First-principles data

compound & space group & method & cell volume (4 atoms) [Å³] \\
\hline
GaBaGeH & P3m1, no. 156 & r²SCAN+rVV10 & 83.72 \\